Calculations on orthorhombic InMg₄PSe₄ [#36] with r2SCAN+rVV10 yield a net moment per formula unit of 0.00 μB.
Calculations on orthorhombic VOBr₂ [#71] with r2SCAN+U+rVV10 yield a net moment per formula unit of 1.0 μB.
Calculations on CuInMo3O8 [P63mc] with DFT-r2SCAN yield a net moment per formula unit of 0.00 μB.
Calculations on tetragonal PdRuZr₄ [#97] with DFT-r2SCAN yield a net moment per formula unit of 0.00 μB.
With DFT-r2SCAN, we obtain for rhombohedral GaPt₃Ru₃ [#166] a net moment per formula unit of 0.00 μB.
With DFT-r2SCAN, we obtain for hexagonal Sc₂NS [#194] a net moment per formula unit of 0.00 μB.
With DFT-r2SCAN, we obtain for tetragonal U₃Si [#140] a net moment per formula unit of 1.61 μB.
With DFT-PBEsol, we obtain for monoclinic Pt₂PaTh [#14] a net moment per formula unit of 0.00 μB.
Calculations on Co6Pd3Se8 [R-3m] with DFT-r2SCAN yield a net moment per formula unit of 0.00 μB.
Calculations on monoclinic MoTiHf₂Si₂ [#11] with DFT-PBE (remark: another spin order may be lower) yield a net moment per formula unit of 0.56 μB.
With DFT-r2SCAN, we obtain for MnPdAs [Pnma] a net moment per formula unit of 4.02 μB.
Calculations on tetragonal InNi₂Np₂ [#127] with DFT-HSE06 (remark: not the ground state) yield a net moment per formula unit of 7.91 μB.
Calculations on HgTeO3 [P-1] with DFT-r2SCAN yield a net moment per formula unit of 0.00 μB.
Calculations on rhombohedral InP₃ [#166] with r2SCAN+rVV10 yield a net moment per formula unit of 0.00 μB.
Calculations on GaV₂C MAX phase with DFT-r2SCAN yield a net moment per formula unit of 0.00 μB.
With r2SCAN+rVV10, we obtain for hexagonal TiP [#194] a net moment per formula unit of 0.00 μB.